DFT results

| Crystal | Space group | Functional | Result |
|---|---|---|---|
| orthorhombic Zn5S3Se2 | No. 44 | MACE-MPA-0 (machine-learned potential) | volume of the unit cell 431.3 Å³; number of formula units Z 2 |
| trigonal Mg2InSb2 | No. 164 | r2SCAN meta-GGA | volume of the unit cell 139.8 Å³; number of formula units Z 1; volume per atom 27.97 Å³ |